{"formula": "AgTiVO5", "sg": "C2/c", "xc": "r2SCAN", "unit cell volume (Z = 4) [Å³]": 402.6, "volume per atom [Å³]": 12.58}
{"formula": "cubic Cs2NaAlF6", "xc": "r2SCAN", "unit cell volume (Z = 4) [Å³]": 635.6, "volume per atom [Å³]": 15.89}
{"formula": "ZnN", "sg": "F-43m, No. 216", "xc": "PET-OMat-S (machine-learned potential)", "unit cell volume (8 atoms) [Å³]": 95.90}
{"formula": "CuInSn", "sg": "R3m, No. 160", "xc": "SevenNet-0 (machine-learned potential)", "unit cell volume (hexagonal axes, 9 atoms) [Å³]": 198.3}
{"formula": "Nb6Mo6Pb2SiGe", "sg": "R3, No. 146", "xc": "HSE06", "unit cell volume (hexagonal axes) [Å³]": 799.5, "number of formula units Z": 3}
{"formula": "Al3(CN2)3N", "sg": "R3, No. 146", "xc": "r2SCAN", "unit cell volume (hexagonal axes, Z = 3) [Å³]": 536.6, "volume per atom [Å³]": 13.76}
{"formula": "Bi2O2Te", "sg": "I4/mmm, No. 139", "xc": "PBE", "unit cell volume [Å³]": 208.4, "number of atoms in the cell": 10, "volume per atom [Å³]": 20.84}
{"formula": "monoclinic HfO2", "sg": "P21/c", "xc": "PBEsol", "unit cell volume (12 atoms) [Å³]": 135.4}